{"compound": "Na2LaBiTeS3", "space_group": "Pm", "method": "DFT-LDA", "remark": "doubtful", "effective mass of electrons [m_0]": 0.30}
{"compound": "BaRhTaO6", "space_group": "P312", "method": "DFT (r2SCAN)", "effective mass of electrons [m_0]": 9.90}
{"compound": "NaCdAsO4", "space_group": "Pnma", "method": "DFT (r2SCAN)", "effective mass of electrons [m_0]": 0.37}
{"compound": "LaTaN2O", "space_group": "Fmmm", "system": "under biaxial strain of +0.75% in the (001) plane", "method": "DFT (PBEsol)", "effective mass of electrons [m_0]": 0.34}
{"compound": "V2O5", "space_group": "Pbam", "system": "in the Ta2O5 lattice", "method": "DFT (PBEsol)", "effective mass of electrons [m_0]": 0.75}
{"compound": "Ce3CuSiS7", "space_group": "P63", "method": "DFT (r2SCAN)", "effective mass of electrons [m_0]": 14.00}
{"compound": "K2CuVS4", "space_group": "Fddd", "method": "HSE06 with spin-orbit coupling where it matters, over all directions", "effective mass of electrons [m_0]": 3.14}
{"compound": "PbSn2S2Se", "space_group": "Cmc21", "method": "DFT (PBEsol)", "effective mass of electrons [m_0]": 0.31}
{"compound": "Mn3Cr2O8", "space_group": "C2/m", "method": "r2SCAN+U", "effective mass of electrons [m_0]": 3.70}
{"compound": "RbRuH2Cl8", "space_group": "P-1", "method": "r2SCAN+rVV10", "effective mass of electrons [m_0]": 27.00}
{"compound": "CO2", "space_group": "Pbcn", "system": "under an applied pressure of 0.5 GPa", "method": "HSE06+D3", "effective mass of electrons [m_0]": 0.71}
{"compound": "Cu3PS4", "space_group": "I-42m", "method": "DFT (r2SCAN)", "effective mass of electrons [m_0]": 0.70}
{"compound": "RbAgS3", "space_group": "C2/c", "method": "DFT-LDA", "effective mass of electrons [m_0]": 0.32}
{"compound": "2-MnP4", "method": "DFT (r2SCAN)", "effective mass of electrons [m_0]": 1.20}
{"compound": "CaHfV2O8", "space_group": "I-4m2", "method": "DFT (r2SCAN)", "effective mass of electrons [m_0]": 1.00}
{"compound": "Na4SmTm3Te8", "space_group": "R-3m", "method": "r2SCAN+rVV10", "effective mass of electrons [m_0]": 0.49}
{"compound": "wurtzite CdTe", "space_group": "P63mc", "method": "r2SCAN+rVV10", "effective mass of electrons [m_0]": 0.10, "experiment": "CdTe (F-43m): electron mass = 0.11 m_e (density-of-states)"}
{"compound": "MgZn4SSe4", "space_group": "R3m", "system": "under biaxial strain of -0.75% in the (10-10) plane", "method": "DFT (r2SCAN)", "effective mass of electrons [m_0]": 0.16}
{"compound": "TlRhF6", "space_group": "C2/m", "method": "r2SCAN+rVV10", "effective mass of electrons [m_0]": 1.10}
{"compound": "ZnAl2Se4", "space_group": "R-3m", "system": "under biaxial strain of +3% in the (0001) plane", "method": "HSE06+D3", "effective mass of electrons [m_0]": 0.18}
{"compound": "Ca3Bi2", "space_group": "P-3m1", "method": "r2SCAN+rVV10", "effective mass of electrons [m_0]": 0.64}
{"compound": "PbAlIO6", "space_group": "P312", "method": "DFT (r2SCAN)", "effective mass of electrons [m_0]": 0.63}
{"compound": "cubic perovskite BaSiO3", "method": "MS-PBEl", "effective mass of electrons [m_0]": 0.22}
{"compound": "pyroxene-type BiGaO3", "method": "HSE06 with spin-orbit coupling where it matters, over all directions", "effective mass of electrons [m_0]": 0.40}
{"compound": "K2NaNbSe4", "space_group": "I-42m", "method": "DFT (PBEsol)", "effective mass of electrons [m_0]": 0.80}
{"compound": "MgTl2SiTeSe3", "space_group": "Cm", "method": "AK13", "effective mass of electrons [m_0]": 0.46}
{"compound": "YAl3Si2O10", "space_group": "Pnn2", "method": "DFT (PBEsol)", "effective mass of electrons [m_0]": 0.44}
{"compound": "Al3BC3", "space_group": "P63/mmc", "method": "DFT (r2SCAN)", "effective mass of electrons [m_0]": 0.69}
{"compound": "C10H8ClNO2S", "space_group": "P-1", "method": "mBEEF", "remark": "doubtful", "effective mass of electrons [m_0]": 4.20}
{"compound": "AgPt2S4", "space_group": "P2/m", "method": "DFT (r2SCAN)", "effective mass of electrons [m_0]": 0.33}
{"compound": "SbTlF6", "space_group": "R-3", "method": "revTPSS", "effective mass of electrons [m_0]": 1.03}
{"compound": "Ag2BeSiTe4", "space_group": "I-4", "method": "HSE06 with spin-orbit coupling where it matters, over all directions", "effective mass of electrons [m_0]": 0.35}